Calculated properties

Rb2PdC2 [#164]; PET-OMAD-S (machine-learned potential); elastic tensor component C44: 4.85 GPa; ν_H: 0.317